Computed values

NaLiMnI4 (I-4); TASK (remark: another spin order may be lower); net magnetic moment 5.00 μB/formula unit
NiSr2O3F (P4/nmm, #129); DFT-r2SCAN (remark: another spin order may be lower); net magnetic moment 1.00 μB/formula unit
Sn2PbCaO6 (Pmc2_1, #26); DFT-HSE06; net magnetic moment 0.00 μB/formula unit
Eu3In2P4 (Pnnm); DFT-PBEsol; net magnetic moment 20.89 μB/formula unit
Cr2GaC (chromium gallium carbide) (C2/m, #12); rev-vdW-DF2 (remark: another spin order may be lower); net magnetic moment 1.56 μB/formula unit
VHgNaO4 (Imma, #74); r2SCAN+U; net magnetic moment 0.00 μB/formula unit
Hf2TiKO6 (Fm-3m, #225); DFT-PBEsol (remark: another spin order may be lower); net magnetic moment 1.00 μB/formula unit
CsCoCl4 (I41/a); r2SCAN+U+rVV10; net magnetic moment 0.00 μB/formula unit
orthorhombic TiYO3; DFT-r2SCAN; net magnetic moment 1.0 μB/formula unit
Co6FeMn (I4/mmm, #139); DFT-PBEsol (remark: doubtful; another spin order may be lower); net magnetic moment 7.07 μB/formula unit
Bi2As2O5S (P-1); r2SCAN+D4; net magnetic moment 0.00 μB/formula unit
Ni4CaO8 (R-3m, #166); DFT-PBEsol (remark: other calculations of this phase find no net moment); net magnetic moment 1.82 μB/formula unit
Na3TmHg2Pb2 (R-3m); DFT-r2SCAN (remark: 4f moments left out); net magnetic moment 0.00 μB/formula unit
NdTlSe2 (R-3m, #166); r2SCAN+rVV10 (remark: 4f moments left out); net magnetic moment 0.00 μB/formula unit
MgMoO4 (magnesium molybdate) (P-1, #2); DFT-HSE06; net magnetic moment 0.00 μB/formula unit
Sc4MgNa2Si8O24 (C2/m, #12); DFT-r2SCAN; net magnetic moment 0.00 μB/formula unit
NiSr2BaSi2O8 (P-3m1, #164); DFT-PBEsol (remark: another spin order may be lower); net magnetic moment 2.00 μB/formula unit
Zr2KCO2 (P-3m1, #164); DFT-r2SCAN; net magnetic moment 0.00 μB/formula unit
LiTaOF4 (P4/n); DFT-r2SCAN; net magnetic moment 0.00 μB/formula unit
BiAgMg (F-43m, #216); r2SCAN+rVV10; net magnetic moment 0.00 μB/formula unit
HgS2O7 (P21/c); HSE06+D3; net magnetic moment 0.00 μB/formula unit
Nb3Ba2RbO10 (Cmcm, #63); DFT-r2SCAN; net magnetic moment 0.00 μB/formula unit
MnFeRhP (I-4); DFT-r2SCAN; net magnetic moment 6.39 μB/formula unit
Bi7Se11 (R-3m, #166); optB88-vdW; net magnetic moment 0.00 μB/formula unit
Li2MnF6 (I-42d); DFT-r2SCAN (remark: the magnetic order is undecided); net magnetic moment 3.00 μB/formula unit
AlInCd2Cs2Te6 (C2/c, #15); DFT-r2SCAN; net magnetic moment 0.00 μB/formula unit
BeRbSbF6 (P2_1, #4); DFT-r2SCAN; net magnetic moment 0.00 μB/formula unit
Nd2BI3Br6 (P6_3/mcm, #193); DFT-r2SCAN (remark: 4f moments left out); net magnetic moment 0.00 μB/formula unit
RhBiS (Pca2_1, #29); DFT-r2SCAN; net magnetic moment 0.00 μB/formula unit
Rh2CrTe4 (C2/m, #12); BEEF-vdW (remark: other calculations of this phase find no net moment); net magnetic moment 3.30 μB/formula unit
Bi2TmO4Cl (P4/mmm, #123); DFT-HSE06 (remark: other calculations of this phase find no net moment); net magnetic moment 2.0 μB/formula unit
Na4FeO5 (I4); r2SCAN+U; net magnetic moment 0.00 μB/formula unit